First-principles data

Calculations on La<sub>6</sub>CoPd<sub>3</sub> (P2<sub>1</sub>/c) with r²SCAN yield a formation energy from the elements of -0.47 eV atom⁻¹. Calculations on CsAg2AsSeS3 (P1) with r²SCAN+rVV10 yield a formation energy from the elements of -0.45 eV atom⁻¹. Calculations on magnesium boron nitride (P6<sub>3</sub>/m) with HSE (remark: doubtful: it includes the strain energy of another functional's geometry) yield a formation energy from the elements of -0.93 eV atom⁻¹. With r²SCAN, we obtain for BaNi<sub>3</sub>Se<sub>4</sub> (Cm) a formation energy from the elements of -0.79 eV atom⁻¹. With LAK, we obtain for antiperovskite Ti<sub>3</sub>AlC a formation energy from the elements of -0.65 eV atom⁻¹. With MACE-MPA-0 (machine-learned potential), we obtain for La<sub>6</sub>In<sub>2</sub>N (Fm-3m) a formation energy from the elements of -0.59 eV atom⁻¹. With r²SCAN, we obtain for CrFeAs<sub>4</sub> (P2/m) a formation energy from the elements of -0.18 eV atom⁻¹. With r²SCAN, we obtain for Mg2GaAlO5 (Cc) a formation energy from the elements of -2.75 eV atom⁻¹.